formula & space group & functional & result \\
\hline
cubic Na6FeH8 & Fm-3m, no. 225 & DFT-r2SCAN & nearest neighbours (Fe–H) 1.67 Å; nearest neighbours (Na–H) 2.26 Å \\
double perovskite Cs2NaFeCl6 & Fm-3m, no. 225 & r2SCAN+U+rVV10 & nearest neighbours (Fe–Cl) 2.40 Å; nearest neighbours (Na–Cl) 2.73 Å; nearest neighbours (Cs–Cl) 3.63 Å \\